Simulation summary

r2SCAN gives tetragonal TaRuCu (space group I4mm) a phonon contribution to the basal-plane electrical resistivity at 300 K of 25.27 μΩ-cm, an e-ph resistivity at 300 K (I ∥ c) of 22.26 μΩ-cm, an electron-phonon coupling constant λ of 0.110 and a conduction-electron mean free path at 300 K of 30.88 nm.